formula, symmetry, system, method, result
ZrFeRhGa, "F-43m, #216", -0.75% biaxial strain in the (001) plane, PBEsol+DMFT, largest lasting moment of a d shell in the paramagnet 0.226 μB; largest instantaneous moment of a d shell 1.720 μB; mass enhancement of the quasiparticles 1.453
Ba2CaPd4In3, "P-4m2, #115", -, DFT-r2SCAN, width of hyperbolic range 0.00 eV; mean interband ε2 from 800 to 2500 nm 32